Computed values

Compound  Space group  Functional  Vibrational entropy (50 K) [J/(mol K)]  Vibrational entropy (100 K) [J/(mol K)]  Vibrational entropy (200 K) [J/(mol K)]  Vibrational entropy (298 K) [J/(mol K)]  Vibrational entropy (600 K) [J/(mol K)]  Vibrational entropy (1000 K) [J/(mol K)]
La2MnAgAs2O2  P-4m2  r2SCAN  36.0  99.2  200.0  270.4  403.2  504.0
glauberite sodium calcium sulfate (Na2Ca(SO4)2)  -  r2SCAN  22  81  183  264  442  593